Compound  Space group  Case  Method  Remark  Result
InPbCsBr5Cl  P1  at 1.5 gigapascals  r2SCAN meta-GGA  -  orientationally averaged effective hole mass (harmonic average) 1.548 m₀
Cs3H2F  Immm  -  PBEsol+D3(BJ)  doubtful  orientationally averaged effective hole mass (harmonic average) 0.952 m₀
Al3GaPSb3  Pm  -  DFT (PBEsol)  doubtful  orientationally averaged effective hole mass (harmonic average) 0.309 m₀
Bi2Ca5O2  P4/mmm  -  DFT (PBEsol)  -  orientationally averaged effective hole mass (harmonic average) 0.172 m₀
Cs2SrCaH6  Fm-3m  -  r2SCAN meta-GGA  -  orientationally averaged effective hole mass (harmonic average) 0.984 m₀
ZnMoO4 (zinc molybdate)  I41/a  -  SG4  -  orientationally averaged effective hole mass (harmonic average) 3.286 m₀
SrZrN2  I-42d  at 1.5 GPa  LAK  -  orientationally averaged effective hole mass (harmonic average) 1.180 m₀
AsFBr2  Cm  -  r2SCAN+D3(BJ)  -  orientationally averaged effective hole mass (harmonic average) 2.379 m₀; Voigt–Reuss–Hill shear modulus 4.09 GPa; polycrystalline Young's modulus (Hill) 10.51 GPa; ν_VRH 0.286
VSn2Ga3Ca3O14  P321  -  DFT (PBEsol)  doubtful  orientationally averaged effective hole mass (harmonic average) 1.420 m₀
GeBiTe3  P-31m  free-standing 2D crystal, 1 layer thick  DFT-LDA  -  orientationally averaged effective hole mass (harmonic average) 0.690 m₀
BiAuRb2  Cmcm  -  DFT (PBEsol)  doubtful  orientationally averaged effective hole mass (harmonic average) 1.175 m₀
VNbLi2S4  P-6m2  -  PBEsol+SOC  -  orientationally averaged effective hole mass (harmonic average) 0.829 m₀